DFT results

Calculations on cubic gallium(III) arsenide with DFT-PBEsol yield a heat of formation of -0.32 eV/atom. As measured, it has a formation enthalpy of -74 kJ/mol (zincblende). With r2SCAN+U, we obtain for K3MgNp2O9 [P3m1] a volume of 14.3 Å3/atom. Calculations on tellurium replacing silicon at the interface between NiSi(101) and Si(111) (sheet concentration of 1.95×10¹⁴ atoms/cm²) with DFT-HSE06 (remark: an idealized interface; the same calculation in r2SCAN failed its lab check) yield an E(Si site, interior of Si) − E(main interface site) of 2.49 eV, an energy difference ΔE (substitutional site in the 3rd Si atomic plane minus main interfacial site) of 1.56 eV, an energy on the Si site in the first atomic layer of NiSi relative to the main interface site of 0.00 eV and a ΔE (substituting for Si in bulk NiSi, relative to the main interface site) of 2.15 eV. Calculations on Sc4Ga3Sn [Imm2, orthorhombic] with DFT-r2SCAN yield a Vzz(Sn) of -8.54 ×10²¹ V/m² and a Sn-site field-gradient asymmetry parameter of 0.04.